DFT results

We ran DFT-r2SCAN on the Pd-Cu-Zn compound PdCuZn₂ (P4/mmm) and found that its Pd 4d PDOS per atom integrated over occupied states is 9.6, its mean energy of the filled palladium 4d states measured from the Fermi level is -3.58 eV, its Cu 3d PDOS per atom integrated over occupied states is 9.8, its mean energy of the filled copper 3d states measured from the Fermi level is -3.19 eV, its Zn 3d PDOS per atom integrated over occupied states is 10 and its mean energy of the filled zinc 3d states measured from the Fermi level is -7.72 eV.